{"compound": "GeSe₁.₇₉₂S₀.₂₀₈", "space_group": "#43", "system": "random solid solution", "method": "hybrid DFT (HSE06)", "calculated band-gap energy (incl. SOC) [eV]": 2.53, "calculated smallest direct gap [eV]": 2.65, "calculated bowing constant of the band gap [eV]": 0.65}
{"compound": "ReBaN₃", "space_group": "#15", "method": "hybrid DFT (HSE06)", "calculated band gap [eV]": 2.79}
{"compound": "Ir₄Ti₄LuGd", "space_group": "#123", "system": "SL with (m, n) = (1, 1)", "method": "DFT (r2SCAN)", "net spin moment [μ_B/atom]": 0.82}
{"compound": "Sr2BN2Cl", "space_group": "Pnma", "method": "DFT (r2SCAN)", "remark": "without LO-TO splitting", "highest-frequency Γ mode without LO–TO splitting [1/cm]": 1762}
{"compound": "Sn₂NpTlI₈", "space_group": "#10", "method": "r²SCAN+U", "hull distance [meV/atom]": 43, "D_calc [g/cc]": 5.16}
{"compound": "AlAgZr", "space_group": "#62", "method": "DFT (r2SCAN)", "imaginary part of the interband dielectric function at 0.5 eV": 60, "imaginary part of the interband dielectric function at 0.75 eV": 55, "imaginary part of the interband dielectric function at 1 eV": 45, "imaginary part of the interband dielectric function at 1.25 eV": 39, "imaginary part of the interband dielectric function at 1.5 eV": 27, "imaginary part of the interband dielectric function at 2 eV": 18}
{"compound": "BiSI", "space_group": "P3m1", "lab value": "BiSI (Pnma): optical gap 1.58 eV (light polarised E perpendicular to c)", "method": "rev-vdW-DF2", "calculated band gap [eV]": 1.76}
{"compound": "Hf₅Sc₃N₈", "space_group": "#166", "system": "neutral vacancy on the N sublattice (next to 4 Hf and 2 Sc), periodic cell with 32 atoms", "method": "DFT (r2SCAN)", "density of states within about 0.4 eV of the Fermi energy [states/eV per atom]": 0.236}
{"compound": "Mn₂La₃Sb₃O₁₄", "space_group": "#166", "method": "r²SCAN+U", "B/G": 1.97, "longitudinal speed of sound [km/s]": 6.58, "shear-wave speed c_s [km/s]": 3.62, "Debye velocity [km/s]": 4.03, "Debye temperature [K]": 506, "κ_min [W/m·K]": 1.4}
{"compound": "GaAl₃Rh₄Y₂", "space_group": "#38", "method": "DFT (r2SCAN)", "density of states within about 0.4 eV of the Fermi energy [states/eV per atom]": 0.459, "highest Γ-point phonon frequency of the simulation cell [1/cm]": 371.1, "YRh₂Ga₂–YRh₂Al₂ mixing energy (I4/mmm endmembers as reference) [meV/atom]": -5.358}
{"compound": "TcPbTl₂Cl₈", "space_group": "#2", "method": "r²SCAN+rVV10", "hull distance [meV/atom]": 103, "crystal binding energy relative to isolated atoms [eV/atom]": 3.27, "D_calc [g/cc]": 4.94, "formation energy E_f calculated with spin–orbit coupling (SOC) [eV/atom]": -1.135}
{"compound": "GaCoMnTi", "space_group": "#216", "method": "optB88-vdW", "density of states within about 0.4 eV of the Fermi energy [states/eV per atom]": 1.002, "spin polarisation near the Fermi level [%]": -61.71, "maximum local spin moment [Bohr magnetons]": 0.898}
{"compound": "OsRhLi₄O₆", "space_group": "#5", "method": "DFT (r2SCAN)", "hull distance [meV/atom]": 0.0, "crystal binding energy relative to isolated atoms [eV/atom]": 4.76, "D_calc [g/cc]": 6.39, "formation energy E_f calculated with spin–orbit coupling (SOC) [eV/atom]": -1.687}
{"compound": "monoclinic niobium ditelluride", "method": "r²SCAN+D4", "shear elastic modulus [GPa]": 24, "Young's modulus of elasticity [GPa]": 60}
{"compound": "PuP2S6", "space_group": "P42/m", "method": "r²SCAN+rVV10", "minimum phosphorus–sulfur bond distance d_min [Å]": 2.01, "minimum plutonium–sulfur bond distance d_min [Å]": 2.74}
{"compound": "NiThSi", "space_group": "#109", "method": "the RPA on the bulk modulus (on r²SCAN's orbitals)", "RPA bulk modulus [GPa]": 134}
{"compound": "V₂NiCa₂O₉", "space_group": "#2", "system": "element: O", "method": "r²SCAN+U", "E_f(V_O) at the surface [eV]": 0.65}
{"compound": "MgIn2Se4", "space_group": "I-4", "method": "vdW-DF3-opt2", "E_f [eV/atom]": -0.73}
{"compound": "LiSi₂As₃", "space_group": "#9", "method": "r²SCAN shifted to the HSE06 gap", "refractive index n_b at 589 nm": 3.62, "refractive index at 589 nm in a direction 8° from the a axis": 3.69, "589 nm index of refraction with vibration direction nearly normal to (001)": 3.82}
{"compound": "MoNbS₄", "space_group": "#38", "method": "rVV10", "E_f [eV/atom]": -1.06}
{"compound": "Cs2BiCu3F12", "space_group": "R-3m", "method": "r²SCAN+U", "minimum copper–fluorine bond distance d_min [Å]": 1.90, "minimum bismuth–fluorine bond distance d_min [Å]": 2.15, "minimum cesium–fluorine bond distance d_min [Å]": 3.18}
{"compound": "BaPt4Ga", "space_group": "F-43m", "method": "hybrid DFT (HSE06)", "density of states within about 0.2 eV of the Fermi energy [states/eV per atom]": 0.247}
{"compound": "DyH₂Br", "space_group": "#166", "method": "r²SCAN+rVV10 shifted to the HSE06 gap", "n_⊥c (λ = 589 nm)": 2.50, "n (E ∥ c, λ = 589 nm)": 2.24}
{"compound": "MnW₄Nb₅", "space_group": "#123", "method": "DFT (r2SCAN)", "elastic stiffness C11 [GPa]": 335, "elastic stiffness C12 [GPa]": 131, "elastic stiffness C13 [GPa]": 136, "elastic stiffness C33 [GPa]": 334, "elastic stiffness C44 [GPa]": 50.5, "elastic stiffness C66 [GPa]": 58.0}